Compound; Space group; Case; Theory; Electron work function [eV]
(1 0 1) tetragonal Pd2YGeSi surface; I4mm, No. 107; outermost layer Pd, subsurface Si; r2SCAN; 4.89
(1 1 1) cubic Co16Ta6Si7 surface; Fm-3m, No. 225; outermost layer 3 Si, subsurface Co; r2SCAN; 4.77